r2SCAN run on rhombohedral Sc4Al3N7 (space group R-3m, no. 166) finished: mean electron effective mass = 0.38 m_e
r²SCAN+rVV10 run on triclinic C24H26N4 (space group P-1, no. 2) finished: mean electron effective mass = 12.00 m_e